Simulation summary

compound	symmetry	case	method	remark	result
Ca4P2Te	I-42d	-	r2SCAN+rVV10 and r2SCAN	-	highest electromechanical coupling k² in the thickness-shear mode 2.3 %; maximum e31,f of a clamped film 0.38 C/m²; largest energy harvesting figure of merit e31,f²/ε 0.98 GPa
BaMgO2	P4/nmm	-	DFT (PBEsol)	-	lowest zone-center optical phonon frequency (negative if imaginary) 80.16 cm⁻¹; mean high-frequency relative permittivity 4.026; zero-frequency electronic refractive index (directional average) 2.006; linear birefringence (e-ray index minus o-ray index) 0.069
SrCoIn	Pnma	-	HSE06 hybrid DFT	-	volume 23 Å³ per atom
Na2VS2F	C2/m	sheared by +1.12% between the [010] and [100] axes	HSE06 hybrid DFT	doubtful	computed band gap 1.7 eV
AgInAs2O7	C2/c	-	r2SCAN meta-GGA	-	E_above_hull 0.0 meV/atom; atomisation energy per atom 4.15 eV atom⁻¹; D_calc 5.38 g/cc
Sr2(CN2)Cl2	C2/m	interstitial H	HSE06 hybrid DFT	-	(+1/−1) defect level above the top of the valence band 3.17 eV; (+1/−1) defect level below the bottom of the conduction band 2.30 eV
Cu2O	Pn-3m	antimony incorporated on the copper sublattice, site fraction 1/16	r2SCAN meta-GGA	doubtful	cell spin magnetic moment 1.905 Bohr magnetons
Fe3Pt2Pd3	P-4m2	-	DFT (PBEsol)	-	cell parameter a 3.792 Å; c 7.633 Å; D_calc 13.27 g/cc; mean nearest-neighbor separation 2.667 Å; minimum first-shell coordination distance d_min of Pd 2.652 Å; longest Pd bond length in the first coordination shell 2.728 Å
C6H14N2O9	C2/c	-	r2SCAN+rVV10	-	electron DOS effective mass 3.9 m_0; 300 K effective density of conduction-band states NC 1.9e+20 cm^-3; energy separation to the next conduction band 0.00 eV; valence-band hole effective mass 5.6 m_0; m*_DOS,h 13 m_0; effective DOS Nv (T = 300 K) 1.1e+21 cm^-3
Ti4CuAg	P4/mmm	using the Ti4AuAg cell parameters	DFT (PBEsol)	-	mean nearest-neighbor separation 2.790 Å; average Cu-site bond length (12 nearest neighbors) 2.796 Å
RuCu3Al6	P3m1	-	mBEEF	doubtful: it includes the strain energy of another functional's geometry	formation energy from the elements -0.4 eV atom⁻¹
Cu2CdGeTe3S	Cm	Mg on Cu's site, in the growth that favours it most	r2SCAN+rVV10 with HSE06 band edges	-	E_f(q = +1, EF = E_VBM) 0.72 eV; E_f(q = 0, EF = E_VBM) 1.46 eV
SrPtIn	P2_1/m	-	r2SCAN meta-GGA	-	worst-axis ρ0λ 36.6 ×10⁻¹⁶ Ω m²
BaLa2SnTe2	Pmmn	-	the RPA on formation and cohesion (on r2SCAN's orbitals)	from white Sn	RPA-calculated E_form -1.54 eV atom⁻¹
CdAl2Te3Se	P1	-	r2SCAN+rVV10	-	formation energy from the elements -0.6 eV atom⁻¹
C18H12N6NiS4	P-1	at 1 GPa	HISS	-	computed band gap 2.4 eV
Mn2RuSi	I-4m2	-	r2SCAN meta-GGA	-	D_calc 7.68 g/cc; energy relative to competing phases 22 meV/atom; atomisation energy per atom 4.76 eV atom⁻¹; total density of states (TDOS) at EF 0.43 per eV per atom
CaSc4Zn5	P4/mmm	-	r2SCAN meta-GGA	-	ε′(633 nm) 0.68; ε2 at 633 nm 15
CeIr2Zn20	Fd-3m	-	r2SCAN meta-GGA	-	net magnetic moment μ 0.0 μB/atom
V4Pd	Fmmm	-	r2SCAN meta-GGA	-	C44 25.0 GPa; C55 53.2 GPa; C66 78.5 GPa
CoGa3	P4_2/mnm	at 600 kelvin	r2SCAN meta-GGA	-	median mean free path of heat-carrying phonons 1.8 nm; median group velocity of heat-carrying phonons 2.0 km/s; median τ of heat-carrying phonons 1.3 ps
PtN2O2	R-3m	-	rev-vdW-DF2	without LO-TO splitting	ω_max(Γ) 2430 cm⁻¹
LiAgSc2S4	Imma	-	r2SCAN+rVV10	-	formation energy from the elements -1.7 eV atom⁻¹
Al2Ga2SbAs3	Pmm2	biaxial ε∥ = -0.75%, (001) plane	HSE06 hybrid DFT	-	lowest zone-center optical phonon frequency (negative if imaginary) 59.53 cm⁻¹
SbO(PO4)	C2/c	-	r2SCAN meta-GGA	-	nearest-neighbour P–O distance 1.53 Å; nearest-neighbour Sb–O distance 1.91 Å
AgGaTeSe	Cc	-	r2SCAN+rVV10	-	bulk elastic modulus 55 GPa
Ba4Ga2O7	P2_1/c	-	r2SCAN meta-GGA	-	specific heat at constant volume at 298 K 0.344 J g⁻¹ K⁻¹
CsKTlSb	Amm2	-	r2SCAN+rVV10 shifted to the HSE06 gap	-	index of refraction along a at a wavelength of 589 nm 3.58; refractive index along the b axis at 589 nm 2.50; index of refraction for c-polarized light (589 nm) 3.27
K2NaGaAs2	Ibam	-	HSE06 + SOC	-	σ/τ at zero doping and T = 900 K 0.00026 ×10¹⁸ per Ω m s
BaAgTe2S4	I-42m	-	r2SCAN+rVV10	-	interband contribution to ε2 at 3 eV 4.4; interband contribution to ε2 at 5 eV 6.2
Hf2NbC3	P-3m1	-	r2SCAN meta-GGA	-	vibrational free energy at 50 K 69 meV/atom; vibrational free energy at 100 K 67 meV/atom; vibrational free energy at 200 K 58 meV/atom; vibrational free energy at 298 K 42 meV/atom; vibrational free energy at 600 K -43 meV/atom; vibrational free energy at 1000 K -211 meV/atom
Sr2ScGaS5	Cmc2_1	scandium-site vacancy, optimal growth conditions for forming the defect	r2SCAN with HSE06 band edges	further charges may be stable	E_f(q = +1, EF = E_VBM) 0.74 eV; E_f(q = -1, EF = E_VBM) 3.06 eV; E_f(q = -3, EF = E_VBM) 6.21 eV